{"formula": "Nb₁₄VPt intermetallic", "sg": "P4/mmm, No. 123", "xc": "PBEsol", "density of states N(E) averaged over approximately EF ± 0.4 eV [states/eV per atom]": 1.048}
{"formula": "PdAu₂Ga intermetallic", "sg": "Fmmm, No. 69", "xc": "r²SCAN", "density of states N(E) averaged over approximately EF ± 0.4 eV [states/eV per atom]": 0.299}
{"formula": "Ti2S3", "sg": "R-3", "xc": "PBEsol", "density of states N(E) averaged over approximately EF ± 0.4 eV [states/eV per atom]": 0.595}
{"formula": "Ta₃CN₂", "sg": "P6̄m2, No. 187", "xc": "PBEsol", "density of states N(E) averaged over approximately EF ± 0.4 eV [states/eV per atom]": 0.380}
{"formula": "NbCrCo intermetallic", "sg": "Amm2, No. 38", "case": "neutral Cr vacancy defect (Vac(Cr)) (site 2 of 3), supercell of 36 atoms", "xc": "PBEsol", "density of states N(E) averaged over approximately EF ± 0.4 eV [states/eV per atom]": 1.236}
{"formula": "Ta₃Ir₅ intermetallic", "sg": "Cmmm, No. 65", "case": "neutral Ir vacancy defect (Vac(Ir)) (site 1 of 3), supercell of 32 atoms", "xc": "vdW-DF-C09", "density of states N(E) averaged over approximately EF ± 0.4 eV [states/eV per atom]": 0.690}
{"formula": "Mo₅Ag₂ intermetallic", "sg": "I4/mmm, No. 139", "case": "neutral Mo on the Ag site (Mo(Ag)), supercell of 35 atoms", "xc": "HSE06", "density of states N(E) averaged over approximately EF ± 0.4 eV [states/eV per atom]": 0.577}
{"formula": "HfTi₂PdNi₃P₄", "sg": "Pm, No. 6", "xc": "MS-B86bl", "density of states N(E) averaged over approximately EF ± 0.4 eV [states/eV per atom]": 0.342}
{"formula": "MgHfPtPd intermetallic", "sg": "F4̄3m, No. 216", "case": "neutral Pt on the Hf site (Pt(Hf)), supercell of 32 atoms", "xc": "PBEsol", "density of states N(E) averaged over approximately EF ± 0.4 eV [states/eV per atom]": 0.516}
{"formula": "Ag₅PdAl₉ intermetallic", "sg": "R3, No. 146", "xc": "r2SCAN+SOC", "density of states N(E) averaged over approximately EF ± 0.4 eV [states/eV per atom]": 0.248}
{"formula": "MgAu₈Al₂ intermetallic", "sg": "P1̄, No. 2", "xc": "r²SCAN", "density of states N(E) averaged over approximately EF ± 0.4 eV [states/eV per atom]": 0.228}
{"formula": "WAl₄ intermetallic", "sg": "Cm, No. 8", "case": "Mo at the W position (Mo(W)) (10-fold site), substitution level 1/6", "xc": "HSE06", "density of states N(E) averaged over approximately EF ± 0.4 eV [states/eV per atom]": 0.249}
{"formula": "indium titanium nitride (In₂TiN₃)", "sg": "Cmmm, No. 65", "xc": "r²SCAN", "density of states N(E) averaged over approximately EF ± 0.4 eV [states/eV per atom]": 0.336}
{"formula": "Ba2Al7Ge", "sg": "P-4m2", "case": "neutral Ge vacancy, 40-atom cell", "xc": "r²SCAN", "density of states N(E) averaged over approximately EF ± 0.4 eV [states/eV per atom]": 0.277}
{"formula": "Ti3AgCu4", "sg": "Pmm2", "case": "neutral Cu vacancy (next to 4 Cu and 8 Ti), 32-atom cell", "xc": "PBEsol", "density of states N(E) averaged over approximately EF ± 0.4 eV [states/eV per atom]": 0.842}
{"formula": "Mg₄IrNiIn₂ intermetallic", "sg": "P6̄m2, No. 187", "case": "Ag at the Mg position (Ag(Mg)) (next to 3 In, 3 Ir, 4 Mg and 1 Ni), substitution level 1/16", "xc": "HSEsol", "density of states N(E) averaged over approximately EF ± 0.4 eV [states/eV per atom]": 0.373}